Calculated properties

- Cs$_{3}$Sb (P6$_{3}$/mmc): r²SCAN theoretical electronic band gap 0.32 eV; vs experimental value: Cs3Sb (cubic, approximately NaTl type): band gap = 1.6 eV (p-type)
- MgZn2Te3 (P3m1): HSE06@PBE theoretical electronic band gap 2.23 eV
- CHAsO (Pmn2$_{1}$): HSE06 theoretical electronic band gap 3.80 eV
- cubic AlK$_{3}$F$_{6}$: HSE06 theoretical electronic band gap 8.71 eV
- Cu$_{2}$BaAs$_{2}$ (I4/mmm), (101) surface, 3.9 Å slab: PBE theoretical electronic band gap 0.00 eV
- BiCdS$_{2}$Br (C2/m): r2SCAN+rVV10 theoretical electronic band gap 2.11 eV
- MnTlCl$_{3}$ (Pnma): r2SCAN+U+rVV10 theoretical electronic band gap 4.49 eV
- Ti$_{2}$SrO$_{5}$ (Pmmn): HSE06 theoretical electronic band gap 4.87 eV
- Sn$_{2}$SrS$_{3}$ (I4/mmm): r²SCAN theoretical electronic band gap 0.39 eV
- rock-salt SrS (Fm-3m), +1.5% biaxial strain in the (001) plane, other dimensions held: HSE06@PBE theoretical electronic band gap 3.51 eV; vs experimental value: unstrained SrS (Fm-3m): band gap = 4.1 eV (298 K)
- Zr2OsTe2 (P63/mmc): r2SCAN+rVV10 theoretical electronic band gap 0.00 eV
- NaHSe (P2$_{1}$/m): HSE06 theoretical electronic band gap 3.64 eV